Computed values

HfWNb2Si4 (No. 6) by DFT-PBE → conventional cell volume (8 atoms) 125.3 Å³, volume per atom 15.66 Å³
TlNi2Se3 (P-3m1) by DFT-PBE → cell volume 266.0 Å³, number of atoms in the cell 12
RbPF6 (No. 148) by r2SCAN+rVV10 → unit cell volume (hexagonal axes) 324.2 Å³, number of atoms in the cell 24, volume per atom 13.51 Å³
LiErNiSn (No. 216) by DFT-PBEsol → unit cell volume 269.3 Å³, number of formula units Z 4
SrPbSnTiO6 (No. 82) by DFT (LDA) → unit-cell volume (Z = 2) 244.5 Å³
CoAl (No. 166) by EAM (force field) → unit-cell volume (hexagonal axes, 6 atoms) 65.63 Å³
PtNi2 (P-3m1) by PET-OMat-S (machine-learned potential) → conventional cell volume 38.13 Å³, number of formula units Z 1
Sr6GaGe (No. 38) by DFT-r2SCAN → unit cell volume (Z = 2) 674.6 Å³
SrCaMg4Al2Sn2 (No. 38) by DFT-r2SCAN → unit cell volume (20 atoms) 519.5 Å³
CuPt7 (No. 225) by PET-OMAD-S (machine-learned potential) → volume of the unit cell 466.9 Å³, number of atoms in the cell 32, volume per atom 14.59 Å³
SrAgBi (No. 187) by PET-MAD-S 1.6 (machine-learned potential) → cell volume V 92.19 Å³, number of atoms in the cell 3, volume per atom 30.73 Å³
SrPuI4 (No. 12) by r2SCAN+rVV10 → unit cell volume 526.9 Å³, number of atoms in the cell 12
ramsdellite TiO2 (Pnma) by DFT-r2SCAN → unit cell volume (Z = 4) 136.1 Å³
Cs2NaAsBr2Cl4 (No. 139) by DFT-PBEsol → cell volume (Z = 2) 600.7 Å³
KAcCl4 (No. 74) by MACE-MPA-0 (machine-learned potential) → cell volume V 1551 Å³, number of formula units Z 8
CoCu5Al (No. 107) by SevenNet-0 (machine-learned potential) → conventional cell volume (Z = 2) 168.2 Å³
Ca2La2Ir8As7P (No. 107) by DFT-PBEsol → volume of the unit cell 744.7 Å³, number of formula units Z 2
WVO4 (No. 30) by SevenNet-0 (machine-learned potential) → unit cell volume 137.5 Å³, number of atoms in the cell 12, volume per atom 11.46 Å³
Sc2Mn2CSi2 (No. 139) by DFT-r2SCAN → unit cell volume 215.4 Å³, number of formula units Z 2, volume per atom 15.39 Å³
SnSi2 (No. 12) by DFT-PBE → unit cell volume 300.0 Å³, number of formula units Z 4
MnAl (No. 221) by PET-OMat-S (machine-learned potential) (remark: not the ground state) → unit cell volume 25.32 Å³, number of formula units Z 1
Ti3GaB (No. 221) by DFT-HSE06 → cell volume (Z = 1) 75.04 Å³
RbK3H4 (No. 139) by DFT-r2SCAN → unit cell volume (16 atoms) 381.0 Å³
C11b NbSi2 (I4/mmm) by PET-OMat-S (machine-learned potential) → unit cell volume 89.27 Å³, number of formula units Z 2